{"compound": "Gd2Cl3 (gadolinium sesquichloride)", "space_group": "C2/m", "method": "Boltzmann equation in r²SCAN", "wave-like tunneling fraction of the lattice thermal conductivity at 300 K from the Boltzmann transport equation with r2SCAN [%]": 3.12, "mean phonon Γ/ω (r2SCAN, 300 K) [%]": 1.4}
{"compound": "Ca4TeSe3", "space_group": "R3m", "method": "Boltzmann equation in r²SCAN+rVV10", "wave-like tunneling fraction of the lattice thermal conductivity at 300 K from the Boltzmann transport equation with r2SCAN [%]": 4.00, "ratio of largest to smallest principal lattice thermal conductivity at 300 K from the phonon Boltzmann equation at the r²SCAN level": 2.33, "lowest principal lattice thermal conductivity at 300 K from the phonon Boltzmann equation with r2SCAN force constants [W/mK]": 1.26, "r2SCAN Boltzmann-equation mean phonon linewidth relative to frequency at 300 K [%]": 2.02, "average κ_lat (r2SCAN+vdW, 300 K) [W/mK]": 2.39}
{"compound": "ikunolite (Bi4S3)", "space_group": "R-3m", "method": "Boltzmann equation in r²SCAN+rVV10", "wave-like tunneling fraction of the lattice thermal conductivity at 300 K from the Boltzmann transport equation with r2SCAN [%]": 13.00, "r2SCAN+vdW average phonon linewidth-to-frequency ratio at 300 K [%]": 4.8}
{"compound": "CdSbS2Br", "space_group": "C2/m", "method": "Boltzmann equation in r²SCAN+rVV10", "wave-like tunneling fraction of the lattice thermal conductivity at 300 K from the Boltzmann transport equation with r2SCAN [%]": 22.31, "ratio of largest to smallest principal lattice thermal conductivity at 300 K from the phonon Boltzmann equation at the r²SCAN level": 2.59, "lowest principal lattice thermal conductivity at 300 K from the phonon Boltzmann equation with r2SCAN force constants [W/mK]": 0.64, "r2SCAN Boltzmann-equation mean phonon linewidth relative to frequency at 300 K [%]": 6.20, "mean κ_lat at T = 300 K obtained by solving the phonon Boltzmann equation with r2SCAN force constants [W/mK]": 1.03}
{"compound": "Sr6SnO8", "space_group": "Fm-3m", "method": "Boltzmann equation in r²SCAN", "wave-like tunneling fraction of the lattice thermal conductivity at 300 K from the Boltzmann transport equation with r2SCAN [%]": 6.29, "ratio of largest to smallest principal lattice thermal conductivity at 300 K from the phonon Boltzmann equation at the r²SCAN level": 1.00, "lowest principal lattice thermal conductivity at 300 K from the phonon Boltzmann equation with r2SCAN force constants [W/mK]": 5.39, "r2SCAN Boltzmann-equation mean phonon linewidth relative to frequency at 300 K [%]": 2.59, "Tr(κ_L)/3 (r2SCAN, T = 300 K) [W/mK]": 5.4}
{"compound": "ZnThN2", "space_group": "Pnma", "method": "Boltzmann equation in r²SCAN", "wave-like tunneling fraction of the lattice thermal conductivity at 300 K from the Boltzmann transport equation with r2SCAN [%]": 4.68, "ratio of largest to smallest principal lattice thermal conductivity at 300 K from the phonon Boltzmann equation at the r²SCAN level": 1.60, "lowest principal lattice thermal conductivity at 300 K from the phonon Boltzmann equation with r2SCAN force constants [W/mK]": 4.80, "r2SCAN Boltzmann-equation mean phonon linewidth relative to frequency at 300 K [%]": 2.65, "Tr(κ_L)/3 (r2SCAN, T = 300 K) [W/mK]": 5.9}
{"compound": "Rb10Cu2Cd3Sn3Sb2", "space_group": "Cmcm", "method": "Boltzmann equation in r²SCAN", "wave-like tunneling fraction of the lattice thermal conductivity at 300 K from the Boltzmann transport equation with r2SCAN [%]": 37.02, "ratio of largest to smallest principal lattice thermal conductivity at 300 K from the phonon Boltzmann equation at the r²SCAN level": 1.32, "lowest principal lattice thermal conductivity at 300 K from the phonon Boltzmann equation with r2SCAN force constants [W/mK]": 0.36, "r2SCAN Boltzmann-equation mean phonon linewidth relative to frequency at 300 K [%]": 5.68, "Tr(κ_L)/3 (r2SCAN, T = 300 K) [W/mK]": 0.44}
{"compound": "15R-zinc(II) sulfide", "method": "Boltzmann equation in r²SCAN+rVV10", "wave-like tunneling fraction of the lattice thermal conductivity at 300 K from the Boltzmann transport equation with r2SCAN [%]": 1.00, "ratio of largest to smallest principal lattice thermal conductivity at 300 K from the phonon Boltzmann equation at the r²SCAN level": 1.01, "lowest principal lattice thermal conductivity at 300 K from the phonon Boltzmann equation with r2SCAN force constants [W/mK]": 34.62, "r2SCAN Boltzmann-equation mean phonon linewidth relative to frequency at 300 K [%]": 1.60, "mean κ_lat at T = 300 K obtained by solving the phonon Boltzmann equation with r2SCAN force constants [W/mK]": 34.69, "experimental value": "ZnS (cubic, F-43m): thermal conductivity = 0.27 W/(cm K) (300 K)"}
{"compound": "ordered Mg0.25Cd0.75Se", "space_group": "P-43m", "method": "Boltzmann equation in r²SCAN+rVV10", "wave-like tunneling fraction of the lattice thermal conductivity at 300 K from the Boltzmann transport equation with r2SCAN [%]": 3.00, "ratio of largest to smallest principal lattice thermal conductivity at 300 K from the phonon Boltzmann equation at the r²SCAN level": 1.00, "lowest principal lattice thermal conductivity at 300 K from the phonon Boltzmann equation with r2SCAN force constants [W/mK]": 4.73, "r2SCAN Boltzmann-equation mean phonon linewidth relative to frequency at 300 K [%]": 1.90, "average κ_lat (r2SCAN+vdW, 300 K) [W/mK]": 4.73}
{"compound": "zinc-blende InAs", "space_group": "F-43m", "method": "Boltzmann equation in r²SCAN+rVV10", "wave-like tunneling fraction of the lattice thermal conductivity at 300 K from the Boltzmann transport equation with r2SCAN [%]": 0.84, "ratio of largest to smallest principal lattice thermal conductivity at 300 K from the phonon Boltzmann equation at the r²SCAN level": 1.00, "lowest principal lattice thermal conductivity at 300 K from the phonon Boltzmann equation with r2SCAN force constants [W/mK]": 26.96, "r2SCAN Boltzmann-equation mean phonon linewidth relative to frequency at 300 K [%]": 0.96, "average κ_lat (r2SCAN+vdW, 300 K) [W/mK]": 26.96, "experimental value": "thermal conductivity = 0.273 W/(cm K) (300 K, lattice part)"}
{"compound": "Ga2SnTe", "space_group": "I-42d", "method": "Boltzmann equation in r²SCAN+rVV10", "wave-like tunneling fraction of the lattice thermal conductivity at 300 K from the Boltzmann transport equation with r2SCAN [%]": 1.65, "ratio of largest to smallest principal lattice thermal conductivity at 300 K from the phonon Boltzmann equation at the r²SCAN level": 1.15, "lowest principal lattice thermal conductivity at 300 K from the phonon Boltzmann equation with r2SCAN force constants [W/mK]": 8.45, "r2SCAN Boltzmann-equation mean phonon linewidth relative to frequency at 300 K [%]": 1.20, "mean κ_lat at T = 300 K obtained by solving the phonon Boltzmann equation with r2SCAN force constants [W/mK]": 9.31}
{"compound": "M-type LuTaO4", "space_group": "C2/c", "method": "Boltzmann equation in r²SCAN", "wave-like tunneling fraction of the lattice thermal conductivity at 300 K from the Boltzmann transport equation with r2SCAN [%]": 6.81, "ratio of largest to smallest principal lattice thermal conductivity at 300 K from the phonon Boltzmann equation at the r²SCAN level": 1.60, "lowest directional κ_L at 300 K (r2SCAN) [W/mK]": 4.25, "r2SCAN Boltzmann-equation mean phonon linewidth relative to frequency at 300 K [%]": 2.25, "mean κ_lat at T = 300 K obtained by solving the phonon Boltzmann equation with r2SCAN force constants [W/mK]": 5.76}
{"compound": "RhO2", "space_group": "Pa-3", "method": "Boltzmann equation in r²SCAN", "wave-like tunneling fraction of the lattice thermal conductivity at 300 K from the Boltzmann transport equation with r2SCAN [%]": 0.00, "r2SCAN Boltzmann-equation mean phonon linewidth relative to frequency at 300 K [%]": 0.30}
{"compound": "SrTeO3 (strontium tellurite)", "space_group": "R-3", "method": "Boltzmann equation in r²SCAN", "wave-like tunneling fraction of the lattice thermal conductivity at 300 K from the Boltzmann transport equation with r2SCAN [%]": 39.51, "ratio of largest to smallest principal lattice thermal conductivity at 300 K from the phonon Boltzmann equation at the r²SCAN level": 1.18, "lowest principal lattice thermal conductivity at 300 K from the phonon Boltzmann equation with r2SCAN force constants [W/mK]": 0.87, "r2SCAN Boltzmann-equation mean phonon linewidth relative to frequency at 300 K [%]": 5.47, "Tr(κ_L)/3 (r2SCAN, T = 300 K) [W/mK]": 0.924}
{"compound": "SrCa2CdO4", "space_group": "Cmmm", "method": "Boltzmann equation in r²SCAN", "wave-like tunneling fraction of the lattice thermal conductivity at 300 K from the Boltzmann transport equation with r2SCAN [%]": 3.90, "ratio of largest to smallest principal lattice thermal conductivity at 300 K from the phonon Boltzmann equation at the r²SCAN level": 1.38, "lowest principal lattice thermal conductivity at 300 K from the phonon Boltzmann equation with r2SCAN force constants [W/mK]": 6.54, "mean phonon Γ/ω (r2SCAN, 300 K) [%]": 2.7, "mean κ_lat at T = 300 K obtained by solving the phonon Boltzmann equation with r2SCAN force constants [W/mK]": 7.77}
{"compound": "SrZnOTe", "space_group": "P6_3mc", "method": "Boltzmann equation in r²SCAN", "wave-like tunneling fraction of the lattice thermal conductivity at 300 K from the Boltzmann transport equation with r2SCAN [%]": 1.25, "r2SCAN anisotropy ratio (max/min) of the lattice thermal conductivity κ_L at 300 K": 2.55, "lowest directional κ_L at 300 K (r2SCAN) [W/mK]": 2.31, "mean phonon Γ/ω (r2SCAN, 300 K) [%]": 1.5, "mean κ_lat at T = 300 K obtained by solving the phonon Boltzmann equation with r2SCAN force constants [W/mK]": 4.69}
{"compound": "RuMo2Se4", "space_group": "P-1", "method": "Boltzmann equation in r²SCAN", "wave-like tunneling fraction of the lattice thermal conductivity at 300 K from the Boltzmann transport equation with r2SCAN [%]": 0.71, "ratio of largest to smallest principal lattice thermal conductivity at 300 K from the phonon Boltzmann equation at the r²SCAN level": 1.22, "lowest principal lattice thermal conductivity at 300 K from the phonon Boltzmann equation with r2SCAN force constants [W/mK]": 8.24, "r2SCAN Boltzmann-equation mean phonon linewidth relative to frequency at 300 K [%]": 0.51, "Tr(κ_L)/3 (r2SCAN, T = 300 K) [W/mK]": 9.22}
{"compound": "Pt2IrTeSe5", "space_group": "P2/m", "method": "Boltzmann equation in r²SCAN", "wave-like tunneling fraction of the lattice thermal conductivity at 300 K from the Boltzmann transport equation with r2SCAN [%]": 0.62, "mean phonon Γ/ω (r2SCAN, 300 K) [%]": 0.3}
{"compound": "Zn4Ge2O7(O3)", "space_group": "Imm2", "method": "Boltzmann equation in r²SCAN", "wave-like tunneling fraction of the lattice thermal conductivity at 300 K from the Boltzmann transport equation with r2SCAN [%]": 5.28, "r2SCAN anisotropy ratio (max/min) of the lattice thermal conductivity κ_L at 300 K": 1.32, "lowest directional κ_L at 300 K (r2SCAN) [W/mK]": 4.52, "mean phonon Γ/ω (r2SCAN, 300 K) [%]": 2.5, "mean κ_lat at T = 300 K obtained by solving the phonon Boltzmann equation with r2SCAN force constants [W/mK]": 5.08}
{"compound": "triclinic tungstic oxide", "space_group": "P-1", "method": "Boltzmann equation in r²SCAN", "wave-like tunneling fraction of the lattice thermal conductivity at 300 K from the Boltzmann transport equation with r2SCAN [%]": 11.52, "r2SCAN anisotropy ratio (max/min) of the lattice thermal conductivity κ_L at 300 K": 1.6, "lowest directional κ_L at 300 K (r2SCAN) [W/mK]": 5.43, "mean phonon Γ/ω (r2SCAN, 300 K) [%]": 1.8, "mean κ_lat at T = 300 K obtained by solving the phonon Boltzmann equation with r2SCAN force constants [W/mK]": 6.93}
{"compound": "ordered ZnTe0.5Se0.5", "space_group": "R3m", "method": "Boltzmann equation in r²SCAN", "wave-like tunneling fraction of the lattice thermal conductivity at 300 K from the Boltzmann transport equation with r2SCAN [%]": 0.66, "ratio of largest to smallest principal lattice thermal conductivity at 300 K from the phonon Boltzmann equation at the r²SCAN level": 1.05, "lowest principal lattice thermal conductivity at 300 K from the phonon Boltzmann equation with r2SCAN force constants [W/mK]": 10.92, "r2SCAN Boltzmann-equation mean phonon linewidth relative to frequency at 300 K [%]": 1.05, "Tr(κ_L)/3 (r2SCAN, T = 300 K) [W/mK]": 11.3}
{"compound": "Be2SnSiP4", "space_group": "I-4", "method": "Boltzmann equation in r²SCAN", "wave-like tunneling fraction of the lattice thermal conductivity at 300 K from the Boltzmann transport equation with r2SCAN [%]": 0.19, "r2SCAN anisotropy ratio (max/min) of the lattice thermal conductivity κ_L at 300 K": 1.25, "lowest directional κ_L at 300 K (r2SCAN) [W/mK]": 36.89, "mean phonon Γ/ω (r2SCAN, 300 K) [%]": 0.3, "mean κ_lat at T = 300 K obtained by solving the phonon Boltzmann equation with r2SCAN force constants [W/mK]": 43.14}